First-principles data

DFT-PBE predicts that BaCr5Se8 (space group C2/m) has a magnetic moment of 0.00 μB/formula unit. DFT-r2SCAN gives Au₃O (space group P6₃/m, hexagonal) a magnetic moment per formula unit of 0.00 μB. DFT-HSE06 predicts that Ga11O15N (space group P1) has a magnetic moment per formula unit of 0.00 μB. DFT (LDA) gives Fe6CoGe (space group P4/mmm) a total spin moment per formula unit of 14.26 μB. PBE+U predicts that Sr2FeGaF9 (space group P21) (remark: another spin order may be lower) has a total magnetic moment of 4.00 μB per formula unit. DFT-r2SCAN predicts that ZrNbF6 (space group Fm-3m) has a total magnetic moment of 0.00 μB per formula unit. DFT-r2SCAN gives Ag₃CoY₄ (space group P4/mmm, tetragonal) a total magnetic moment per formula unit of 0.92 μB. DFT-PBEsol gives GaRh₂Mn (space group Fm-3m, cubic) (remark: other calculations of this phase find no net moment) a net moment of 4.08 μB/formula unit. DFT-r2SCAN gives CaMnGe (space group Pnma) a net magnetic moment per f.u. of 0.00 Bohr magnetons. DFT-r2SCAN gives CoRb₂H₅ (space group P4/mmm, tetragonal) a total magnetic moment of 0.00 μB per formula unit. HSE06+D3 gives BSBr (space group Pca2₁, orthorhombic) a total magnetic moment of 0.00 μB per formula unit. DFT-PBE gives rock-salt yttrium nitride (space group Fm-3m, cubic) a total spin moment of 0.00 μB/formula unit. rev-vdW-DF2 gives Zr₂Te₃I (space group P3m1, trigonal) a net magnetic moment of 0.00 μB per formula unit. DFT-r2SCAN gives InPdMo₄N₂ (space group P2/m, monoclinic) a magnetic moment per formula unit of 0.00 μB. DFT-HSE06 predicts that Ni₄Pt (space group I4/mmm, tetragonal) (remark: another spin order may be lower) has a total magnetic moment of 3.91 μB per formula unit. DFT-r2SCAN gives AlGaLa₂O₆ (space group C2/m, monoclinic) a net magnetic moment of 0.00 μB/formula unit.